First-principles data

Compound; Space group; Method; Result
Al2AsSb; Pmm2; DFT (LDA); "conventional cell volume 303.1 Å³; number of formula units Z 3"
ordered Sn0.25Ge0.375Si0.375; Cmm2, #35; DFT-PBEsol; "conventional cell volume (16 atoms) 389.7 Å³; volume per atom 24.35 Å³"
LaYPdGa intermetallic; Amm2, #38; r2SCAN+SOC; "unit cell volume (Z = 2) 201.2 Å³; volume per atom 25.15 Å³"
α-Al3Y; -; revPBE; "unit cell volume 161.0 Å³; number of atoms in the cell 8"
TaB4; P4/mbm; DFT-PBE; volume of the unit cell (Z = 4) 187.4 Å³
TaNbRu3 intermetallic; Cmcm, #63; PET-MAD-S 1.6 (machine-learned potential); "volume of the conventional unit cell 313.7 Å³; number of atoms in the cell 20; volume per atom 15.68 Å³"
V2Au intermetallic; C2/m, #12; DFT-PBEsol; "unit cell volume 173.5 Å³; number of formula units Z 4; volume per atom 14.46 Å³"
SiGe; C2/c, #15; hybrid DFT (HSE06); "unit cell volume 342.5 Å³; number of formula units Z 8"
sodium lanthanum iron oxide (NaLaFeO4); P4/nmm, #129; r2SCAN+U; "unit-cell volume 180.2 Å³; number of atoms in the cell 14"
cesium indium chloride (Cs2InCl5); Pnma, #62; r2SCAN+rVV10; unit cell volume (32 atoms) 995.8 Å³
niobium palladium sulfide (Nb2PdS4); P-1, #2; DFT-PBEsol; cell volume (Z = 1) 118.4 Å³
lanthanum oxide (La2O3); R-3c, #167; DFT (r2SCAN); "unit cell volume (hexagonal axes) 528.9 Å³; number of formula units Z 6"
strontium bismuth niobium oxide (Sr2BiNbO6); C2/m, #12; MACE-MPA-0 (machine-learned potential); "volume of the conventional unit cell 307.2 Å³; number of formula units Z 2"
sodium lanthanum titanium oxide (NaLaTi2O6); Pmma, #51; DFT-PBE; "volume of the unit cell 236.6 Å³; number of atoms in the cell 20"
CrCmPoO6; P-31c; DFT (r2SCAN); conventional cell volume (18 atoms) 243.2 Å³
rutile MoO2; P42/mnm; rev-vdW-DF2; "volume of the conventional unit cell 68.71 Å³; number of formula units Z 2; volume per atom 11.45 Å³"
Ga3AlP3N; Pmm2; GFN1-xTB (tight binding); volume of the unit cell (8 atoms) 156.6 Å³
YMg3Rh intermetallic; Cmcm, #63; DFT (r2SCAN); unit cell volume (20 atoms) 525.4 Å³
zirconium niobium oxide (Zr7NbO16); P1, #1; DFT (r2SCAN); unit cell volume (Z = 1) 271.2 Å³
trigonal Te; P3_221, #154; PBEsol+D3(BJ); "unit cell volume 89.73 Å³; number of atoms in the cell 3"
hafnium phosphide (Hf27P16); Immm, #71; DFT (r2SCAN); "unit-cell volume (86 atoms) 1511 Å³; volume per atom 17.57 Å³"
rubidium lithium hafnium selenide (Rb2Li2HfSe4); C2/m, #12; DFT (r2SCAN); unit cell volume (18 atoms) 461.0 Å³
Er2AsO2; I4/mmm; DFT-PBEsol; unit cell volume (Z = 2) 172.2 Å³
Al2Ir2CoMnV2; P-4m2, #115; DFT (r2SCAN); "unit cell volume 105.7 Å³; number of atoms in the cell 8"